GaAuTi (F4̄3m, #216) was studied in MACE-MPA-0 (machine-learned potential), where its lowest zone-center optical phonon frequency (negative if imaginary) equals 153.4 1/cm.

Within DFT (r2SCAN), V3Zn6Al2Ga (C2/m) is found to have a lowest zone-center optical phonon frequency (negative if imaginary) of 122.5 1/cm.

AuGeBi (P3m1, #156) was studied in DFT-PBEsol, where its lowest zone-center optical phonon frequency (negative if imaginary) equals 75.72 1/cm.

AlZnAgSc (F4̄3m, #216) was studied in DFT-PBEsol, where its lowest zone-center optical phonon frequency (negative if imaginary) equals 121.0 1/cm.

Ca₃PBr₃ (Pm3̄m, #221) (uniaxial strain ∥ [001]: -1.5%, transverse dimensions constant) was studied in DFT (LDA), where its lowest zone-center optical phonon frequency (negative if imaginary) equals 31.85 1/cm.

Within DFT-PBEsol, K2MgSnTe4 (I-42m) is found to have a lowest zone-center optical phonon frequency (negative if imaginary) of 46.86 1/cm.

PbCuAsO₄ (P1̄, #2) ((001) biaxial strain, ε = +1.5%) was studied in DFT-PBEsol, where its lowest zone-center optical phonon frequency (negative if imaginary) equals 45.62 1/cm, its average high-frequency dielectric constant equals 4.763 and its polarization-averaged long-wavelength refractive index equals 2.182.

PtCu3 (Pm-3m) (+1% uniaxial strain along [110]) was studied in DFT (r2SCAN), where its lowest zone-center optical phonon frequency (negative if imaginary) equals 135.9 1/cm.